First-principles data

MgHfN2 (R-3m)
functional: OFR2
cell volume V (hexagonal axes, 12 atoms): 132.5 Å³

Sc6GaSi (P-6m2)
functional: PET-OMAD-S (machine-learned potential)
conventional cell volume (Z = 1): 157.2 Å³

B2 PtAl (Pm-3m)
functional: DFT (r2SCAN)
unit cell volume (2 atoms): 28.81 Å³

C26H39Cl2N2O4Sc (C2)
functional: r2SCAN+rVV10
unit cell volume: 1283 Å³
number of formula units Z: 2
volume per atom: 8.670 Å³

Cs4Rb2(O2)3 (Immm)
functional: DFT (r2SCAN)
volume of the unit cell (Z = 2): 600.5 Å³

NiVO3 (P-1)
functional: DFT (r2SCAN)
volume of the unit cell: 96.70 Å³
number of atoms in the cell: 10

La5PtSe4 (I4/mmm)
functional: r2SCAN+rVV10
cell volume V (Z = 2): 560.4 Å³

ordered Sc0.5Ga0.5N (C2/m)
functional: SevenNet-0 (machine-learned potential)
volume of the unit cell: 171.8 Å³
number of atoms in the cell: 16

Ti3WSi4 (Pmmm)
functional: MACE-MPA-0 (machine-learned potential)
cell volume V: 116.5 Å³
number of atoms in the cell: 8

NbMo7 (P4/mmm)
functional: SCAN+rVV10
volume of the conventional unit cell (Z = 1): 126.2 Å³

SrCo3Rh2P2 (Cm)
functional: PET-OMat-S (machine-learned potential)
unit cell volume (16 atoms): 233.3 Å³
volume per atom: 14.58 Å³

Sr2AuP (R3m)
functional: hybrid DFT (HSE06)
cell volume (hexagonal axes, 12 atoms): 389.7 Å³
volume per atom: 32.47 Å³